Computed values

We ran r2SCAN on Ba<sub>5</sub>Bi<sub>3</sub>O (barium bismuth oxide) (Pnma, no. 62) and found that its cell volume (Z = 4) is 1468 Å³.
We ran optB88-vdW on Pb2VO2(SeO3)2Cl (P21) and found that its unit cell volume (28 atoms) is 444.6 Å³.
When AgAlC<sub>4</sub>N<sub>4</sub> (P-43m, no. 215) is calculated with PET-OMat-S (machine-learned potential), the unit-cell volume (Z = 1) is 237.9 Å³.
When tetragonal Heusler FeRh<sub>2</sub>Sn is calculated with SevenNet-0 (machine-learned potential) (remark: not the ground state), the cell volume V is 121.5 Å³ and the number of formula units Z is 2.
When SnReS<sub>2</sub>Te<sub>2</sub> (Pmn2<sub>1</sub>, no. 31) is calculated with r2SCAN+D3(BJ), the cell volume V (Z = 2) is 296.7 Å³.
When Cs<sub>2</sub>NiBr<sub>6</sub> (cesium nickel bromide) (Fm-3m, no. 225) is calculated with r2SCAN, the volume of the unit cell is 1217 Å³ and the number of formula units Z is 4.
When the W-Bi compound WBi<sub>3</sub> (Cmce, no. 64) is calculated with r2SCAN+rVV10, the volume of the conventional unit cell is 3753 Å³ and the number of formula units Z is 32.
We ran PET-OMAD-S (machine-learned potential) on chalcopyrite CuGaSe<sub>2</sub> and found that its unit cell volume is 343.7 Å³ and its number of formula units Z is 4.
We ran PBEsol on W<sub>4</sub>V<sub>2</sub>CN (P-3m1, no. 164) and found that its unit cell volume is 102.5 Å³ and its number of atoms in the cell is 8.
We ran PBE on Ti<sub>3</sub>HfCN<sub>3</sub> (R3m, no. 160) and found that its unit cell volume (hexagonal axes) is 247.5 Å³, its number of formula units Z is 3 and its volume per atom is 10.31 Å³.
We ran SevenNet-l3i5 (machine-learned potential) on SnHfO4 (P-421m) and found that its cell volume is 152.3 Å³, its number of atoms in the cell is 12 and its volume per atom is 12.69 Å³.
We ran SevenNet-0 (machine-learned potential) on Sc<sub>6</sub>Co<sub>3</sub>As<sub>2</sub>P (C2, no. 5) and found that its cell volume (Z = 2) is 415.2 Å³.
We ran r2SCANh on K<sub>7</sub>PbPdTa<sub>7</sub>O<sub>24</sub> (R3m, no. 160) and found that its volume of the conventional unit cell (hexagonal axes, 120 atoms) is 1511 Å³ and its volume per atom is 12.59 Å³.
We ran PBEsol on PbSn<sub>2</sub>ZnTe<sub>4</sub> (lead tin zinc telluride) (P4mm, no. 99) and found that its unit cell volume is 238.3 Å³, its number of atoms in the cell is 8 and its volume per atom is 29.79 Å³.
When NaI (sodium iodide) (F-43m, no. 216) is calculated with r2SCAN+rVV10, the unit cell volume (8 atoms) is 346.4 Å³.
We ran r2SCAN on Y3CoO (P4/mbm) and found that its volume of the conventional unit cell is 196.3 Å³ and its number of formula units Z is 2.
We ran r2SCAN on Rb<sub>2</sub>NaAl<sub>2</sub>(PO<sub>4</sub>)<sub>3</sub> (P2<sub>1</sub>/c, no. 14) and found that its volume of the unit cell is 1127 Å³ and its number of atoms in the cell is 80.
When ordered Ga<sub>0.8</sub>Al<sub>0.2</sub>As (I-4, no. 82) is calculated with r2SCAN, the cell volume V is 455.6 Å³, the number of atoms in the cell is 20 and the volume per atom is 22.78 Å³.
We ran PBEsol on Sr<sub>2</sub>ScNbO<sub>6</sub> (strontium scandium niobium oxide) (C2/m, no. 12) and found that its volume of the unit cell (20 atoms) is 259.1 Å³ and its volume per atom is 12.96 Å³.
When Fr<sub>2</sub>TaOCl<sub>5</sub> (I4mm, no. 107) is calculated with r2SCAN+rVV10, the cell volume (Z = 2) is 541.4 Å³.
We ran r2SCAN+U on CuO (P3121) and found that its unit-cell volume (Z = 3) is 58.20 Å³ and its volume per atom is 9.700 Å³.
When Zn<sub>6</sub>Ta<sub>3</sub>VO<sub>16</sub> (zinc tantalum vanadium oxide) (Cm, no. 8) is calculated with r2SCAN, the volume of the conventional unit cell is 617.2 Å³ and the number of formula units Z is 2.
We ran r2SCAN+SOC on YMoN<sub>3</sub> (yttrium molybdenum nitride) (Cmcm, no. 63) and found that its volume of the unit cell (20 atoms) is 270.8 Å³.
When BaPb2SnBr8 (P2/m) is calculated with r2SCAN+rVV10, the unit-cell volume (12 atoms) is 445.7 Å³.